Computed values

YNiGa3 [#119]
functional: r2SCAN
nearest neighbours (Ga–Ga): 2.45 Å
nearest neighbours (Ni–Ga): 2.46 Å
nearest neighbours (Y–Ga): 3.10 Å

Zr3Au4Zn4 [Immm]
functional: r2SCAN
permittivity at 633 nm (ε1): -5.4
permittivity at 633 nm (ε2): 21

P63/mmc BN(0001) on P-3m1 Mg3Sb2(10-11)
functional: r²SCAN+rVV10 with HSE06 band edges
valence offset (film less substrate): -3.63 eV
conduction offset (film less substrate): 1.37 eV

HfRuAl [P-62m]
functional: r2SCAN
formation energy: -0.67 eV/atom